First-principles data

| formula | space group | system | method | theoretical HOMO-LUMO gap [eV] |
|---|---|---|---|---|
| Ag2ZnSnS4 | I-42m | Pb substituting for Sn, 1 in 4 | optB88-vdW | 0.000 |